Computed values

| formula | symmetry | method | result |
|---|---|---|---|
| tetragonal NiGaRhO4 | P4122 | r2SCAN+U | total magnetic moment 0.00 μB/formula unit |
| monoclinic La2ZrTiO6 | P21/c | r2SCAN | total spin moment per formula unit 0.00 μB |
| orthorhombic SrPtGa | Pnma | r2SCAN | total spin moment 0.00 μB/formula unit |
| hexagonal FeTa3S6 | P6322 | r2SCAN | total magnetic moment per formula unit 3.44 μB |
| Pu5Si3 | I4/mcm | r2SCAN | total magnetic moment 28.90 μB/formula unit |
| CN | R-3m | r2SCAN+rVV10 | total spin moment per formula unit 0.00 μB |
| hexagonal CsGdS2 | P63/mmc | PBE | total magnetic moment 0.00 μB per formula unit |
| rhombohedral BeGe(BO3)2 | R-3 | r2SCAN | total magnetic moment 0.00 μB per formula unit |